Calculated properties

formula & symmetry & case & functional & result \\
\hline
CrAs$_2$ (chromium diarsenide) & C2/m & +3% [001] uniaxial strain & PBEsol+DMFT & electronic heat capacity coefficient γ 4.350 mJ/(mol K²) \\
AgMgY$_4$Zn$_2$ & R$\bar{3}$m & - & r²SCAN & energy above hull 16 meV/atom; cohesive energy 3.29 eV/atom; states at Fermi level 0.72 per eV per atom; unenhanced Sommerfeld coefficient 13.68 mJ/(mol K²); density 5.34 g/cm³ \\